{"compound": "Al1 In3 P2 Sb2", "space_group": "Amm2", "method": "PBE", "cell volume [Å³]": 473.2, "number of formula units Z": 2}
{"compound": "Cu1 Rb2 S4 Ta1", "space_group": "Fddd", "method": "r²SCAN+rVV10", "conventional cell volume [Å³]": 1758, "number of atoms in the cell": 64}
{"compound": "Ge1 Pt1 Si1 Ti1", "space_group": "Pmc2₁", "method": "PBE", "conventional cell volume (8 atoms) [Å³]": 130.4}
{"compound": "θ-Al2Cu", "space_group": "I4/mcm", "method": "PBEsol", "volume of the unit cell [Å³]": 173.7, "number of atoms in the cell": 12}
{"compound": "Co1 Ga2 Pt1 Te6", "space_group": "P2₁/m", "method": "r²SCAN+rVV10", "volume of the conventional unit cell [Å³]": 551.2, "number of atoms in the cell": 20}
{"compound": "Co1 Mg1 P4 W2", "space_group": "R3̄m", "method": "r²SCAN+rVV10", "cell volume V (hexagonal axes, 24 atoms) [Å³]": 349.2}
{"compound": "S1 Se1 Sn4 Te2", "space_group": "P2/m", "method": "PBE", "unit cell volume [Å³]": 235.9, "number of formula units Z": 1}
{"compound": "Br3 I2 In5", "space_group": "C2/m", "method": "PET-OMAD-S (machine-learned potential)", "unit-cell volume [Å³]": 720.3, "number of formula units Z": 2}
{"compound": "ordered Ta₀.₂₅Nb₀.₇₅As₀.₅Sb₀.₅", "space_group": "Cm", "method": "PBEsol", "unit cell volume [Å³]": 302.0, "number of atoms in the cell": 16, "volume per atom [Å³]": 18.88}
{"compound": "Al1 Ga15 O40 Si1 Sn7", "space_group": "Pm", "method": "r²SCANh", "unit cell volume [Å³]": 738.6, "number of formula units Z": 1}
{"compound": "N1 Ti6", "space_group": "P3̄1m", "method": "r²SCAN", "volume of the conventional unit cell (7 atoms) [Å³]": 108.0}
{"compound": "ordered Sn₀.₅Si₀.₁₂₅Ge₀.₃₇₅", "space_group": "Pmm2", "method": "HSEsol", "conventional cell volume [Å³]": 219.6, "number of atoms in the cell": 8}